Formula & Symmetry & System & Theory & Remark & Result & lab value \\
\hline
Ru$_{3}$AgNi$_{2}$ & P3m1, no. 156 & - & DFT-PBEsol & - & formation energy 0.17 eV/atom & - \\
a-Sn–In–Ga–O (20.8 at.% Sn, 8.6 at.% In, 6.5 at.% Ga and 64.2 at.% O) & - & - & r²SCAN+rVV10 & a learned potential made the glass & harmonic heat capacity at 500 K 0.452 J/g·K; harmonic heat capacity at 600 K 0.467 J/g·K & - \\
C & Fd-3m & Al on C's site next to Mg on C's site & hybrid DFT (HSE06) & - & donor level (1+/0) above E$_{v}$ 0.83 eV; donor level (1+/0) below E$_{c}$ 4.48 eV; acceptor level (0/1−) above E$_{v}$ 1.48 eV; acceptor level (0/1−) below E$_{c}$ 3.83 eV & - \\
Eu$_{2}$V$_{2}$O$_{7}$ & C2/m, no. 12 & - & hybrid DFT (HSE06) & - & theoretical band-gap energy 0.71 eV & - \\
Sr$_{2}$YPd$_{4}$Sn$_{3}$ & P$\bar{4}$m2, no. 115 & - & DFT (r2SCAN) & - & elastic tensor component C$_{11}$ 111 GPa; elastic tensor component C$_{12}$ 49.6 GPa; elastic tensor component C$_{13}$ 65.0 GPa; elastic tensor component C$_{33}$ 111 GPa; elastic tensor component C$_{66}$ 28.7 GPa & - \\
Ba$_{2}$SiP$_{2}$ & P2$_{1}$/c, no. 14 & - & r²SCAN and r²SCAN+rVV10 & - & high-frequency dielectric constant ε$_{∞}$ 8.91; ionic dielectric constant ε$_{ion}$ 7.17; refractive index n 2.98; birefringence δ 0.310; reflectance R (hν < E$_{g}$) 0.248; optical polarizability 25.0 Å³ per formula unit & - \\
Cr$_{4}$TiTe$_{8}$ & P$\bar{3}$m1, no. 164 & - & r²SCAN+rVV10 & metallic, and in good metals electrons carry most of the heat & K/G 1.52; v$_{l}$ 3.82 km s⁻¹; v$_{t}$ 2.26 km s⁻¹; average acoustic velocity 2.51 km s⁻¹; Debye temperature (Θ$_{D}$) 254 K; glass limit of κ$_{lat}$ 0.54 W/(m·K) & - \\
Y3ScC2Te2 & P3m1 & - & DFT (r2SCAN) & doubtful & basal-plane resistivity due to electron-phonon scattering at room temperature 94.75 μΩ cm; phonon contribution to the c-axis resistivity at room temperature 296.1 μΩ cm; λ$_{e}$-ph 0.273; electronic MFP λ$_{e}$ (T = 300 K) 6.713 nm & - \\
Sr$_{2}$BiRuO$_{6}$ & P2$_{1}$/c, no. 14 & temp. 300 K & DFT (r2SCAN) & - & median mean free path (MFP) of heat-conducting phonons 2.1 nm; κ-weighted median phonon speed 1.9 km s⁻¹; median phonon lifetime (heat-carrying modes) 1.4 ps & - \\
Sc$_{7}$CoCl$_{12}$ & R$\bar{3}$, no. 148 & neutral cobalt antisite on the chlorine site (CoCl) (site 1 of 2), 40-atom supercell, elemental reference states & DFT-PBEsol & - & defect formation energy 5.63 eV & - \\
C$_{22}$H$_{42}$Si$_{2}$ & P$\bar{1}$, no. 2 & - & r²SCAN + spin-orbit coupling & - & spin-splitting energy ΔE (VB) 0.00 meV; valence-band spin-splitting strength α$_{v}$ 0.00 eV Å; conduction-band spin splitting 0.00 meV; spin-splitting parameter α of the conduction band 0.00 eV Å & - \\
ZnSi & R$\bar{3}$m, no. 166 & - & hybrid DFT (HSE06) & doubtful: it relaxed to a cell whose proportions differ from the given one's by over 8% & lowest zone-center optical phonon frequency (negative if imaginary) 34.97 cm-1 & - \\
h-BN & P6$_{3}$/mmc, no. 194 & magnesium–beryllium complex (MgB–BeB) & hybrid DFT (HSE06) & Be_B–Mg_B(-1) has rearranged away from the named sites & binding energy of the complex (energy released on pairing) for Be$_\text{B}$′ + Mg$_\text{B}^{×}$ ⇌ (Be$_\text{B}$-Mg$_\text{B}$)′ 0.74 eV & - \\
TaVIr$_{2}$ & P4/mmm, no. 123 & superlattice with a 1 + 1 repeat & hybrid DFT (HSE06) & - & theoretical band-gap energy 0.00 eV & - \\
ZnTiF6 & Fm-3m & neutral Ti-on-Zn antisite, 32-atom cell & DFT (r2SCAN) & - & total magnetic moment per cell 2 μ_B; maximum local spin moment 0.890 μ_B & - \\
Na$_{3}$Sr$_{3}$AsSb$_{2}$ & P$\bar{6}$2m, no. 189 & at a pressure of 1.5 GPa & DFT (r2SCAN) & - & lowest zone-center optical phonon frequency (negative if imaginary) 89.66 cm-1; average ε$_{∞}$ 7.674; long-wavelength index of refraction (isotropic average) 2.770 & - \\
La$_{2}$NBr$_{2}$F & Ibam, no. 72 & - & r²SCAN + spin-orbit coupling & - & spin-splitting energy ΔE (VB) 0.00 meV; valence-band spin-splitting strength α$_{v}$ 0.00 eV Å; conduction-band spin splitting 0.00 meV; spin-splitting parameter α of the conduction band 0.00 eV Å & - \\
omega-Fe & P6/mmm, no. 191 & - & DFT (r2SCAN) & - & lowest zone-center optical phonon frequency (negative if imaginary) -130.9 cm-1 & - \\
YNiPb & Pnma, no. 62 & - & DFT (r2SCAN) & - & u$_{rms}$(Y) along a at 298 K 0.085 Å; root-mean-square displacement of yttrium atoms along b at 298 K 0.100 Å; 298 K rms displacement ⟨u_c²⟩^(1/2) of yttrium atoms 0.096 Å; u$_{rms}$(Ni) along a at 298 K 0.124 Å; root-mean-square displacement of nickel atoms along b at 298 K 0.095 Å; 298 K rms displacement ⟨u_c²⟩^(1/2) of nickel atoms 0.096 Å & - \\
stannite Cu2CdGeSe4 & I-42m & Ca substituting for Cu, 1 in 8 & hybrid DFT (HSE06) & doubtful & theoretical maximum gap around the Fermi energy 0.720 eV & undoped Cu2CdGeSe4 (stannite, I-42m): band gap 1.29 eV (300 K, indirect) \\
SnAs$_{3}$Te$_{6}$ & P2$_{1}$/m, no. 11 & - & r²SCAN+rVV10 & - & worst-axis resistivity scaling figure of merit ρ$_{0}$ × λ 197 ×10⁻¹⁶ Ω m² & - \\
SnF$_{3}$ & Fm$\bar{3}$m, no. 225 & electrons as charge carriers & r²SCAN + spin-orbit coupling & - & S (900 K, doping 1e+18 cm⁻³) -673 uV/K; S (900 K, doping 1e+19 cm⁻³) -475 uV/K; S (900 K, doping 1e+20 cm⁻³) -280 uV/K; S (900 K, doping 1e+21 cm⁻³) -110 uV/K & - \\
TiSi$_{2}$ on a Si(100) substrate, with interfacial Sb & - & - & r²SCAN with HSE06 band edges & this method failed its lab check & n-type Schottky barrier height 0.36 eV; p-type Schottky barrier height 0.76 eV & - \\
MnNi$_{2}$InN & P4/mmm, no. 123 & - & DFT (r2SCAN) & - & wavelength of the reflectance dip 440 nm; reflectance at the dip 42 % & - \\
Cd$_{2}$HgZnTe$_{4}$ & P3m1, no. 156 & - & hybrid DFT (HSE06) & - & lowest zone-center optical phonon frequency (negative if imaginary) 22.27 cm-1 & - \\
Na$_{4}$TiO$_{4}$ & P$\bar{1}$, no. 2 & neutral vacant sodium site (VNa) (site 2 of 4), 36-atom supercell, elemental reference states & SevenNet-0 (machine-learned potential) & - & defect formation energy 3.08 eV & - \\
Ag$_{2}$BeSnTe$_{4}$ & I$\bar{4}$, no. 82 & - & QSGW with the vertex & - & QP energy gap at the vertex-corrected QSGW level 1.36 eV; E$_{g}$^dir (QSGW + vertex) 1.43 eV & - \\
Rh3Pt3B2 & Cmcm & - & DFT (r2SCAN) & - & principal EFG component V$_{zz}$ at the B site -0.59 ×10²¹ V/m²; magnitude of C$_{Q}$(B) 0.578 MHz; highest nuclear quadrupole resonance frequency of boron 0.289 MHz & - \\
Cu$_{2}$HgSiSe$_{2}$S$_{2}$ & Fmm2, no. 42 & vacant silicon site (VSi) & r²SCAN with HSE06 band edges & - & N$_{unpaired}$ (q = +2) 0.00; N$_{unpaired}$ (q = 0) 0.00; N$_{unpaired}$ (q = -1) 1; N$_{unpaired}$ (q = -2) 0.00; N$_{unpaired}$ (q = -4) 0.00 & - \\
Y4CuTe3 & R-3m & (01-15) surface & r²SCAN+rVV10 & - & specific surface energy 0.80 J/m2 & - \\
Mg$_{2}$BeP$_{2}$ & P3m1, no. 156 & - & DFT-PBEsol & doubtful: this method may have relaxed the cell to another structure than the given one & electron band mass 0.43 m_e & - \\
V$_{3}$Ir on a ZnS(001) substrate & - & - & DFT (r2SCAN) & - & γ$_{int}$ 1.38 J/m2 & - \\